Calculated properties

## amorphous Al78Zr22 oxide
r2SCAN+rVV10 results
remark: a learned potential made the glass
vibrational entropy at 300 K: 1.72 k_B per atom
vibrational zero-point energy: 85.5 meV atom⁻¹

## a-Fe₆₉Mo₇P₂₄
r2SCAN results
remark: a learned potential made the glass
vibrational entropy at 300 K: 3.38 k_B per atom
vibrational zero-point energy: 40.5 meV atom⁻¹